DFT results

We ran r2SCAN with spin–orbit coupling on As4 Ni4 Ti2 Zr1 [Pm] (remark: The undoped crystal's own electrons and holes change the coefficient by 10 μV/K or more up to 10²¹ per cm³ at 300 K, up to 10²¹ at 600 K and up to 10²¹ at 900 K, and the second set's often at heavier doping and lower temperature too. Those values, of which some even have their sign reversed, hang on the overlap, and on giving electrons and holes the same relaxation time. r2SCAN can close a real gap. HSE06 gives these bands no gap) and found that its undoped electrical conductivity normalised by relaxation time τ (third principal axis, 300 K) is 10 ×10¹⁸ per Ω m s, its undoped electrical conductivity normalised by relaxation time τ (third principal axis, 600 K) is 13 ×10¹⁸ per Ω m s and its undoped electrical conductivity normalised by relaxation time τ (third principal axis, 900 K) is 15 ×10¹⁸ per Ω m s. We ran r2SCAN with spin–orbit coupling on Ag1 In3 P2 Te2 [P-4m2] (remark: The undoped crystal's own electrons and holes change the coefficient by 10 μV/K or more up to 10¹⁹ per cm³ at 600 K and up to 10²⁰ at 900 K, and the second set's often at heavier doping and lower temperature too. Those values, of which some even have their sign reversed, hang on the gap, and on giving electrons and holes the same relaxation time. r2SCAN usually makes a gap too narrow. HSE06 gives these bands a gap of 0.60 eV) and found that its undoped electrical conductivity over relaxation time at 300 K is 0.0072 ×10¹⁸ per Ω m s, its undoped electrical conductivity over relaxation time at 600 K is 0.27 ×10¹⁸ per Ω m s and its undoped electrical conductivity over relaxation time at 900 K is 1.1 ×10¹⁸ per Ω m s.